DFT results

| Formula | Symmetry | Method | Result |
|---|---|---|---|
| Cr4NbTi | F-43m | HSE06 hybrid DFT | unit cell volume 317.7 Å³; number of atoms in the cell 24 |
| CoNpPaS4 | P-1 | r2SCAN meta-GGA | cell volume (Z = 2) 301.1 Å³ |